YbSbO4 (space group P-1, no. 2) | r²SCAN | energy above hull 0.0 meV/atom | cohesive energy 5.10 eV/atom | density 8.16 g/cm³ | formation energy with spin-orbit coupling -2.452 eV/atom
Mn2TaTe6 (space group C2/m, no. 12) | r2SCAN+rVV10 | states at Fermi level with spin-orbit coupling 0.38 per eV per atom
TbScAgGa3(11-20) surface (space group P3m1, no. 156) | r²SCAN | work function 4.1 eV
RbAgPu2Cl8 (space group P2/m, no. 10) | r2SCAN+rVV10 shifted to the HSE06 gap | onset of direct absorption at 1 per μm 3.89 eV | calculated onset above band gap 0.47 eV | direct absorption at 589 nm 0.00 per μm | efficiency of an ideal solar cell 0.5 μm thick by direct absorption 0.3 %
La5NiSn2 (space group Pbam, no. 55) | r²SCAN | shear modulus 22.6 GPa | Young's modulus 58.8 GPa | Poisson ratio 0.30 | density 6.47 g/cm³ | hydrostatic bulk modulus 46.9 GPa | universal anisotropy index 0.82
Ti2MoMn2AlC4 (space group P-6m2) | r²SCAN | volume 11 Å³ per atom
SrZnO2(100) (Pnma) covered by RhTe(10-11) (P6_3/mmc), fit 2 | r2SCAN+rVV10 (remark: this method failed a lab check: work of separation) | work of separation 1.06 J/m²
Cu(111) deposited on MgF2(100) (rutile structure) | r2SCAN+rVV10 | spacing 2.37 Å
MgCd5S4Te2 (space group P1, no. 1) | r²SCAN (remark: doubtful) | hole mass (harmonic mean over directions) 0.622 m_e
Ca6Pd5Ag(010) surface (space group Cmmm, no. 65), 22.3 Å film | r²SCAN | mean distance to the nearest neighbour 2.981 Å | distance between the film's outermost nuclei 20.32 Å | shortest distance between two atoms 2.870 Å
YPt4Ga6 (space group P-6m2) | r²SCAN | colour CIELAB (L*) 83 | colour CIELAB (a*) -1 | colour CIELAB (b*) 13 | colour CIELAB (C*) 13
ZrTi5Ru6 (space group Immm, no. 71) | r²SCAN (remark: metallic, and in good metals electrons carry most of the heat) | bulk over shear modulus 2.01 | longitudinal sound speed 6.50 km/s | transverse sound speed 3.56 km/s | mean sound speed 3.97 km/s | Debye temperature 480 K | minimum lattice thermal conductivity 1.3 W/(m K)
ErCu3O2(SeO3)2Cl francisite | r²SCAN | elastic constant (C11) 154 GPa | elastic constant (C12) 78.0 GPa | elastic constant (C13) 74.6 GPa | elastic constant (C22) 164 GPa | elastic constant (C23) 61.6 GPa | elastic constant (C33) 136 GPa
CsVN2 (space group Fd-3m) | DFT-LDA (remark: doubtful: it includes the strain energy of another functional's geometry) | formation energy -1.1 eV per atom
Mo2CrNbN4 (space group P-3m1, no. 164) | HSE12s | elastic constant C33 812.0 GPa | elastic constant C44 234.9 GPa | Poisson's ratio (Hill average) 0.216 | longitudinal speed of sound in a polycrystal 8.946 km/s | transverse speed of sound in a polycrystal 5.386 km/s | elastic Debye temperature 833.6 K
Ca2AgAu7 (space group P-4m2) | r²SCAN | states at the Fermi level per eV per atom of its element (Ca 3d) 0.36 | states at the Fermi level per eV per atom of its element (Ag 4d) 0.068 | states at the Fermi level per eV per atom of its element (Au 5d) 0.088